1. V2GaB2 [Cmmm], (010) surface: RPBE non-dissociative N2 adsorption energy with the RPBE functional -0.08 eV
2. Ba5Sb2Te [Cmcm], (001) surface: RPBE non-dissociative N2 adsorption energy with the RPBE functional -0.60 eV